Within r²SCAN, BaAlF₆ (#225) is found to have a closest Al–F contact distance of 1.79 Å and a closest Ba–F contact distance of 2.60 Å.

MgZr₄Cu (#123) was studied in r²SCAN, where its atomic volume equals 21.3 Å^3/atom.

Within WC, AgMg₂GaSe₄ (#121) is found to have an average electron effective mass of 0.13 m_e.

Within r²SCAN, zircon-type PrVO₄ (T = 300 K) is found to have a lattice thermal conductivity of 9.3 W/m·K, a lattice thermal conductivity κ_pure of isotopically pure material of 9.4 W/m·K, a lattice thermal conductivity κL for 100 nm grains of 6.1 W/m·K, a lattice thermal diffusivity of 4.5 mm²/s, a CV of 2.09 MJ/(m³ K) and an anharmonic phonon linewidth as a percentage of phonon frequency (weighted by heat capacity) of 2.0.

Within r2SCAN+rVV10, a film of cubic KTaO₃(110) on cubic SrTiO₃(110), lattice match 2 is found to have a W_sep of 3.08 J/m², a smallest cross-interface atomic separation of 1.97 Å and an interface dipole potential step ΔV of -0.0422 eV.

Within r2SCAN+rVV10 with HSE06 band edges, P-31m Ta2N(10-10) on P42/nmc Zn3P2(001) (remark: this method failed a lab check: a barrier's change between two metals on one substrate) is found to have an n-SBH of 0.79 eV and a p-SBH of 0.38 eV.

Ba₂Au₄SnGe₃ (#115) was studied in r²SCAN, where its average QTAIM atomic volume of Ba equals 25.5 Å^3, its average QTAIM atomic volume of Au equals 25.7 Å^3, its average QTAIM atomic volume of Sn equals 22.9 Å^3 and its average QTAIM atomic volume of Ge equals 19.9 Å^3.

Y6Mg5In (Cmmm) was studied in r²SCAN, where its elastic stiffness constant C44 equals 50.2 GPa, its elastic stiffness constant C55 equals 49.9 GPa and its elastic stiffness constant C66 equals 13.6 GPa.

Within r2SCAN+rVV10, Mn₃CoSb₅ (#12) is found to have an atomic volume of 20.7 Å^3/atom.

Within r2SCAN+rVV10, KAgSn₂I₆ (#146) is found to have an average partial charge on potassium by Bader partitioning of 0.82 e, an average partial charge on silver by Bader partitioning of 0.42 e, an average partial charge on tin by Bader partitioning of 0.97 e and an average partial charge on iodine by Bader partitioning of -0.53 e.

a (211)-oriented Be₂SbI surface (#122) was studied in r2SCAN+rVV10 (remark: may be polar), where its surface energy σ equals 0.60 J/m².

A vacancy on the S sublattice in K₅AgO₂S (#123) was studied in r2SCAN+rVV10 with HSE06 band edges (remark: further charges may be stable), where its (2+/+) level relative to the valence band maximum equals 1.22 eV, its (2+/+) level's depth below the conduction band minimum equals 1.72 eV, its (+/0) level relative to the valence band maximum equals 2.12 eV and its (+/0) level's depth below the conduction band minimum equals 0.81 eV.

CaBi₂TiO₆ (#146) was studied in GGA-PBEsol, where its average electron effective mass equals 1.39 m_e.

A F-for-O substitution in Ba₃SrZn₂W₂O₁₂ (#160) (9b (0.17 0.83 0.58), allowed μi giving the lowest defect E_form) was studied in r2SCAN with HSE06 band edges (remark: further charges may be stable), where its defect formation enthalpy with the Fermi energy at midgap equals -0.24 eV.

Within r²SCAN, a random substitutional alloy of ScNbₓTa₁₋ₓO₄ (x = 0.75) (#13) is found to have a formation energy of -3.39 eV per atom.

Li₃CaCrN₃ (#148) was studied in HSE, where its theoretical band gap Eg equals 1.90 eV.

EuThGe₂O₇ (#5) was studied in r²SCAN, where its DOS at EF equals 0.13 per eV per atom.

NiPd₈Au₂ (#2) was studied in r²SCAN, where its average QTAIM atomic volume of Ni equals 11.3 Å^3, its average QTAIM atomic volume of Pd equals 15.1 Å^3 and its average QTAIM atomic volume of Au equals 17.1 Å^3.

Within r²SCAN, SrScPO (#26) is found to have a density-of-states mass of conduction electrons of 1.2 m_e, an effective conduction band density of states (300 K) of 3.4e+19 cm⁻³, an energy separation to the next conduction band of 0.10 eV, a hole mass of 0.70 m_e, a hole density-of-states effective mass of 0.66 m_e and a VB effective density of states at 300 K of 1.4e+19 cm⁻³.

Within r²SCAN, Ba3CaIr2O9 (P-3m1) is found to have a mean phonon frequency of 295 cm-1, a TD derived from the average phonon frequency of 566 K, a largest phonon band gap of 136 cm-1, a phonon zero-point energy EZP of 54.9 meV atom⁻¹ and a specific heat capacity at constant volume cV (T = 298 K) of 0.313 kJ/(kg K).

Sc6Ni5Ru (Cmmm) was studied in r²SCAN, where its closest Sc–Ni contact distance equals 2.72 Å and its closest Sc–Ru contact distance equals 2.74 Å.

Within r²SCAN, Ba₂Pd₃AuIn₄ (#115) is found to have a Fermi-level density of states g(EF) in the presence of SOC of 0.54 per eV per atom.

Within r²SCAN, BaRh₂Sn (#194) is found to have a formation energy of -0.49 eV per atom.

Within r2SCAN+U+rVV10, Rb₂MnI₄ (#11) is found to have a zz component of the Mn electric-field-gradient tensor in its principal axis system of 0.59 ×10²¹ V/m², an EFG asymmetry (Mn) of 0.95, a size of the Mn NMR quadrupolar coupling CQ of 4.68 MHz and a highest pure quadrupole resonance frequency of manganese of 1.25 MHz.